Computed values

Compound & Symmetry & Theory & Remark & Result \\
\hline
tetragonal La2RuPd & P4/mmm, tetragonal & PBEsol & - & unit cell volume 90.09 Å³; number of formula units Z 1 \\
alpha-Mn2SiO4 & - & PBE+D3 & D3 may have made this false & unit-cell volume (Z = 4) 320.9 Å³; volume per atom 11.46 Å³ \\
rhombohedral LaNiPdGa & R3m, rhombohedral & r²SCAN & - & unit-cell volume (hexagonal axes, 12 atoms) 234.2 Å³; volume per atom 19.52 Å³ \\
hexagonal MgRh6Si4 & P-6m2, hexagonal & r²SCAN & - & unit cell volume (Z = 1) 154.2 Å³; volume per atom 14.02 Å³ \\